DFT results

Crystal	Symmetry	System	Functional	Remark	Result
barium hexafluoronickelate(IV) (BaNiF6)	R-3m	-	r2SCAN+U	-	density-of-states mass of conduction electrons 8.5 m_0; conduction band effective density of states Nc at 300 K 6.3e+20 per cm³; energy separation to the next conduction band 0.25 eV; mh* 4.5 m_0; density of states effective mass of holes 11 m_0; VB effective density of states at 300 K 9.3e+20 per cm³
SmGa6	P4/nbm	-	r2SCAN	-	ρ_calc 7.00 g/cm3
InAuNiSn	P3m1	+0.75% isotropic strain within the (11-20) plane	r2SCAN	-	lattice strain Δd/d0 of the (11-20) planes -0.966 %
Hf2PdNiSi4	Pm	-	PBEsol	-	mean atomic volume 15.2 Å3/atom
P6/mmm YSi2(11-20) on P63/mmc MoTe2(0001)	-	-	r2SCAN+rVV10 with HSE06 band edges	this method failed a lab check: a barrier's change between two metals on one substrate	n-type barrier height 0.213 eV; p-type barrier height 0.996 eV
Sr2AuAs	Fm-3m	p-type transport	HSE06 + spin-orbit coupling	-	(S²σ/τ)_max at T = 300 K 24 ×10¹⁰ W/(m K² s); (S²σ/τ)_max at T = 600 K 73 ×10¹⁰ W/(m K² s); (S²σ/τ)_max at T = 900 K 130 ×10¹⁰ W/(m K² s)
Ca4Ni13C4	Cmmm	-	r2SCAN	-	partial DOS of Ca 3d states at EF per eV and Ca atom 0.15; partial DOS of Ni 3d states at EF per eV and Ni atom 0.63; partial DOS of C 2p states at EF per eV and C atom 0.25
Sc5As2Se	Pnma	-	r2SCAN	-	scandium 3d occupation number per atom 2.0; Sc 3d-band center vs. EF (occupied states) -1.90 eV; arsenic 4s occupation number per atom 1.6; As 4s-band center vs. EF (occupied states) -11.63 eV; arsenic 4p occupation number per atom 4.1; As 4p-band center vs. EF (occupied states) -3.60 eV
FrSmO2	R-3m	-	r2SCAN	-	enthalpy of formation -2.73 eV/atom
LiSrWF8	I-4	-	r2SCAN+U	-	magnetic moment per atom 0.09 Bohr magnetons per atom
V5CrMn6	Immm	-	r2SCAN	-	local magnetic moment on Cr -3.00 μB
ordered Mg0.25Hg0.75S0.5Te0.5	Amm2	-	r2SCAN	-	lowest zone-center optical phonon frequency (negative if imaginary) 12.01 cm^-1
NbRuSb(110)/gallium antimonide (110)	-	-	r2SCAN+rVV10 with HSE06 band edges	-	valence band offset of NbRuSb with respect to GaSb -0.0121 eV; conduction band offset of NbRuSb with respect to GaSb 0.367 eV
SrAuBi	P-6m2	-	r2SCAN+rVV10	-	shortest Au–Bi distance 2.76 Å; shortest Sr–Au distance 3.58 Å
CaMoSiO5	C2/c	-	r2SCAN+U	-	energy above the convex hull 18 meV/atom; ρ_calc 4.17 g/cm3
RhGeSe	P21	-	HSE06	-	calculated Eg 0.68 eV